| crystal | functional | valence offset (film less substrate) [eV] | conduction offset (film less substrate) [eV] |
|---|---|---|---|
| tetragonal Zr3GeO8 (001)/rhombohedral BaTiF6 (10-10) heterointerface | r²SCAN+rVV10 with HSE06 band edges | 2.09 | 1.17 |
| cubic Si (110)/rhombohedral SrCN2 (01-12) heterointerface | r²SCAN+rVV10 with HSE06 band edges | 3.05 | -0.242 |